Computed values

At the r2SCAN level, BeCN2 [I-42d] shows a CV at 50 K of 2.8 J/(mol K), a CV at 100 K of 13.6 J/(mol K), a CV at 200 K of 37.2 J/(mol K), a CV at 298 K of 54.0 J/(mol K), a CV at 600 K of 78.4 J/(mol K) and a CV at 1000 K of 89.2 J/(mol K). According to r2SCAN, BaClNO3 [Pnma, no. 62] has a CV at 50 K of 40.2 J/(mol K), a CV at 100 K of 74.4 J/(mol K), a CV at 200 K of 95.4 J/(mol K), a CV at 298 K of 107.4 J/(mol K), a CV at 600 K of 129.6 J/(mol K) and a CV at 1000 K of 141.0 J/(mol K). According to r2SCAN+rVV10, NbP2S8 [Cmce, no. 64] has a CV at 50 K of 52 J/(mol K), a CV at 100 K of 117 J/(mol K), a CV at 200 K of 194 J/(mol K), a CV at 298 K of 228 J/(mol K), a CV at 600 K of 261 J/(mol K) and a CV at 1000 K of 270 J/(mol K). According to r2SCAN, HfNi4P2 [P4_2/mnm, no. 136] has a CV at 50 K of 32.2 J/(mol K), a CV at 100 K of 86.1 J/(mol K), a CV at 200 K of 137.9 J/(mol K), a CV at 298 K of 156.1 J/(mol K), a CV at 600 K of 169.4 J/(mol K) and a CV at 1000 K of 172.9 J/(mol K). According to r2SCAN+U, CrFeIrO6 [P-31c, no. 163] has a CV at 50 K of 18.9 J/(mol K), a CV at 100 K of 59.4 J/(mol K), a CV at 200 K of 127.8 J/(mol K), a CV at 298 K of 167.4 J/(mol K), a CV at 600 K of 207.0 J/(mol K) and a CV at 1000 K of 217.8 J/(mol K). At the r2SCAN+rVV10 level, tetragonal Cl5CsPb2 [I4/mcm, no. 140] shows a CV at 50 K of 100.8 J/(mol K), a CV at 100 K of 158.4 J/(mol K), a CV at 200 K of 187.2 J/(mol K), a CV at 298 K of 193.6 J/(mol K), a CV at 600 K of 198.4 J/(mol K) and a CV at 1000 K of 199.2 J/(mol K). According to r2SCAN, F6PdRb2 [P6_3mc, no. 186] has a CV at 50 K of 68.4 J/(mol K), a CV at 100 K of 117.9 J/(mol K), a CV at 200 K of 168.3 J/(mol K), a CV at 298 K of 192.6 J/(mol K), a CV at 600 K of 215.1 J/(mol K) and a CV at 1000 K of 220.5 J/(mol K). According to r2SCAN, CuO2Pd [Pmna, no. 53] has a CV at 50 K of 12.4 J/(mol K), a CV at 100 K of 32.4 J/(mol K), a CV at 200 K of 60.8 J/(mol K), a CV at 298 K of 76.8 J/(mol K), a CV at 600 K of 92.8 J/(mol K) and a CV at 1000 K of 97.2 J/(mol K). At the r2SCAN level, Au2F8Sr [I422, no. 97] shows a CV at 50 K of 72 J/(mol K), a CV at 100 K of 135 J/(mol K), a CV at 200 K of 201 J/(mol K), a CV at 298 K of 232 J/(mol K), a CV at 600 K of 262 J/(mol K) and a CV at 1000 K of 270 J/(mol K). At the r2SCAN+rVV10 level, Bi6Se10Sn [R-3m, no. 166] shows a CV at 50 K of 224 J/(mol K), a CV at 100 K of 350 J/(mol K), a CV at 200 K of 403 J/(mol K), a CV at 298 K of 415 J/(mol K), a CV at 600 K of 422 J/(mol K) and a CV at 1000 K of 423 J/(mol K). According to r2SCAN+rVV10, I2Sr2Te [P-3m1, no. 164] has a CV at 50 K of 75.5 J/(mol K), a CV at 100 K of 107.5 J/(mol K), a CV at 200 K of 120.0 J/(mol K), a CV at 298 K of 122.5 J/(mol K), a CV at 600 K of 124.0 J/(mol K) and a CV at 1000 K of 124.5 J/(mol K). According to r2SCAN, BaO9TeW2 [P2_1, no. 4] has a CV at 50 K of 60 J/(mol K), a CV at 100 K of 121 J/(mol K), a CV at 200 K of 199 J/(mol K), a CV at 298 K of 243 J/(mol K), a CV at 600 K of 296 J/(mol K) and a CV at 1000 K of 313 J/(mol K).